Computed values

Compound; Symmetry; Method; Remark; Result
La2SnTe; C2/c; r2SCAN+rVV10; -; magnetic moment 0.00 μB/formula unit
ScMoO4; Pbcn; PBE0; -; magnetic moment 0.00 μB/formula unit
Mn2OSe; R-3m; PBEsol; another spin order may be lower; total spin moment 8.09 μB/formula unit
BiGaO3; Cmc21; r2SCAN; -; net magnetic moment per formula unit 0.00 μB
LiGaF4; Cmmm; r2SCAN; -; magnetic moment 0.00 μB/formula unit
NaFeS2; I222; r2SCAN; -; total magnetic moment 0.00 μB per formula unit
V5Cr4Co; P4/mmm; r2SCAN; -; magnetic moment 1.02 μB/formula unit
KPb2TiBr8; P-1; r2SCAN+U+rVV10; -; total spin moment 1.00 μB/formula unit
CdMn2Br6; P-31m; r2SCAN+U+rVV10; -; net magnetic moment 0.00 μB/formula unit
CoCr2Se4; C2/m; HSE06; other calculations of this phase find no net moment; total magnetic moment per formula unit 7.02 μB
VSeTe; P-6m2; PBE+D3(BJ); another spin order may be lower; total spin moment per formula unit 0.82 μB
Y2MnBBi; Cmce; r2SCAN+rVV10; -; total spin moment 1.70 μB per formula unit
Sr3ZrO5; C2/m; r2SCAN; -; total magnetic moment 0.00 μB/formula unit
Tl11Nb3O12(TeO3); R3; HSE06; -; magnetic moment 0.00 μB/formula unit
HoPt2; Fd-3m; PBE; 4f moments left out; net moment per formula unit 0.00 μB
ZnNiFeGaO5; Pm; r2SCAN+U; -; net moment 0.00 μB/formula unit